Computed values

compound, space group, method, result
NH4FePO4·H2O, Pc, r2SCAN+U+rVV10 and HSE06, stiffness coefficient c44 15.0 GPa; stiffness coefficient c55 20.7 GPa; stiffness coefficient c66 22.6 GPa; stiffness coefficient c15 -10.0 GPa; stiffness coefficient c25 0.8 GPa; stiffness coefficient c35 -1.4 GPa
Bi4As3Se, Pm, r2SCAN+rVV10, stiffness coefficient c46 14.0 GPa